Calculations on Tl6SBr4 (P4/mnc) with r2SCAN+rVV10 yield a gravimetric heat capacity at constant volume (298 K) of 0.172 kJ/(kg K).

Calculations on InGeAsS (P3m1) with r2SCAN+rVV10 yield a gravimetric heat capacity at constant volume (298 K) of 0.314 kJ/(kg K).

Calculations on BaZnBe2(BO3)2F2 (P-3) with r²SCAN yield a gravimetric heat capacity at constant volume (298 K) of 0.585 kJ/(kg K).

Calculations on BaCaTe2 (R-3m) with r2SCAN+rVV10 yield a gravimetric heat capacity at constant volume (298 K) of 0.225 kJ/(kg K).

Calculations on MgMnSiO5 (P-1) with r2SCAN+U yield a gravimetric heat capacity at constant volume (298 K) of 0.708 kJ/(kg K).

With r2SCAN+rVV10, we obtain for K2MgZn2Se4 (C2/m) a gravimetric heat capacity at constant volume (298 K) of 0.392 kJ/(kg K).

Calculations on MgCd3Se4 (P-43m) with r2SCAN+rVV10 yield a gravimetric heat capacity at constant volume (298 K) of 0.280 kJ/(kg K).

With r2SCAN+U, we obtain for GdCr3(BO3)4 (R32) a gravimetric heat capacity at constant volume (298 K) of 0.555 kJ/(kg K).

With r²SCAN, we obtain for Ga4SiO8 (C2/m) a gravimetric heat capacity at constant volume (298 K) of 0.520 kJ/(kg K).

With r²SCAN, we obtain for Ag2SiO3 (P212121) a gravimetric heat capacity at constant volume (298 K) of 0.384 kJ/(kg K).

With r2SCAN+rVV10, we obtain for Ca2SnBr6 (P-31m) a gravimetric heat capacity at constant volume (298 K) of 0.321 kJ/(kg K).

With r2SCAN+U, we obtain for Sc3CrO6 (R-3) a gravimetric heat capacity at constant volume (298 K) of 0.653 kJ/(kg K).

With r²SCAN, we obtain for Ba2TiO3(TeO3) (R3) a gravimetric heat capacity at constant volume (298 K) of 0.382 kJ/(kg K).

With r²SCAN, we obtain for CaSnS3 (R-3) a gravimetric heat capacity at constant volume (298 K) of 0.448 kJ/(kg K).